PET-OMAD-S (machine-learned potential) gives Cu4As (I4/m) a conventional cell volume of 123.5 Å³ and a number of formula units Z of 2. PBE+D3(BJ) gives ZnSnO3 (C2/m) a conventional cell volume of 271.7 Å³ and a number of formula units Z of 4. GGA-PBEsol predicts that UCuBi₂ (P4/nmm, #129) (remark: not the ground state) has a conventional cell volume (Z = 2) of 186.8 Å³. vdW-DF-C09 predicts that LaIrAl₃ (I4mm, #107) has a conventional cell volume of 200.1 Å³ and a number of atoms in the cell of 10. r²SCAN gives SrLaCuBO₅ (P4bm, #100) a conventional cell volume (Z = 2) of 225.2 Å³. GGA-PBE predicts that TlCrCl₃ (C2/c, #15) has a conventional cell volume (Z = 4) of 555.8 Å³. r²SCAN gives rock-salt calcium sulfide (Fm3̄m, #225) a conventional cell volume (Z = 4) of 184.8 Å³. SevenNet-l3i5+D3(BJ) (machine-learned potential) gives LaSeO3Cl (P21/m) a conventional cell volume of 279.1 Å³ and a number of atoms in the cell of 12. r²SCAN predicts that ZrCuSiAs-type LaZnAsO has a conventional cell volume of 152.4 Å³ and a number of atoms in the cell of 8. PET-OMAD-S (machine-learned potential) gives Mg₃Cu₂Pb (P4/mmm, #123) a conventional cell volume (6 atoms) of 110.8 Å³ and a volume per atom of 18.47 Å³. MACE-MPA-0 (machine-learned potential) predicts that Sr2PbO4-type cadmium stannate has a conventional cell volume of 184.8 Å³ and a number of atoms in the cell of 14. SevenNet-0 (machine-learned potential) predicts that W₅Al (C2/m, #12) has a conventional cell volume of 191.9 Å³ and a number of formula units Z of 2. GGA-PBEsol gives cubic gallium arsenide a conventional cell volume (Z = 4) of 181.5 Å³. r2SCAN+rVV10 predicts that LiSmS2 (C2/m) has a conventional cell volume (40 atoms) of 849.2 Å³. GGA-PBE predicts that silicon (Si) (P6₃/mmc, #194) has a conventional cell volume (4 atoms) of 58.07 Å³. PET-OMAD-S (machine-learned potential) predicts that SrCu2O2 (I41/amd) has a conventional cell volume of 284.9 Å³ and a number of formula units Z of 4. r²SCAN gives In₂N (R3̄m, #166) a conventional cell volume (hexagonal axes) of 311.6 Å³ and a number of atoms in the cell of 18. r²SCAN predicts that Sr₂Zn₂Al (Immm, #71) has a conventional cell volume (10 atoms) of 264.6 Å³. rev-vdW-DF2 gives HgB2CSi (Pmn21) a conventional cell volume (Z = 2) of 137.8 Å³. r2SCAN+rVV10 predicts that BaSnS₂ (Pmc2₁, #26) has a conventional cell volume (8 atoms) of 222.7 Å³ and a volume per atom of 27.84 Å³. r2SCAN+rVV10 predicts that KIn4 (I4/mmm) has a conventional cell volume (10 atoms) of 292.6 Å³. GGA-PBEsol gives Ti₃VC₂P₂ (P3m1, #156) a conventional cell volume of 94.61 Å³ and a number of atoms in the cell of 8. HSE gives Ni₃Pd₆Sn₂Bi (P3m1, #156) a conventional cell volume (Z = 1) of 184.0 Å³ and a volume per atom of 15.33 Å³. MACE-MPA-0 (machine-learned potential) predicts that LiTaO3 (C2/c) has a conventional cell volume of 499.6 Å³, a number of formula units Z of 8 and a volume per atom of 12.49 Å³.